DFT results

- cubic Laves phase Au2Bi: r²SCAN calculated energy band gap 0.0 eV [measured: band gap 0 eV (a metal, no gap)]